Computed values

Formula  Space group  Case  Method  Result
HfTaNb4  P-3m1  pair: Hf Nb  a learned potential  minimum MLIP antisite pair formation energy (cells relaxed with the MLIP, not with DFT) -0.03 eV; ΔE of the lowest-energy other atomic arrangement vs. the reference crystal by machine-learning force field (minimal cells, or any cell if clearly more stable than the reference, MLFF-relaxed and not DFT-relaxed) -5 meV atom⁻¹
fluorite-type CoSi2  Fm-3m  uniaxial strain ε = +2.4% along [111]  DFT-PBEsol  lowest zone-centre optic mode frequency (negative when imaginary) 324.0 cm-1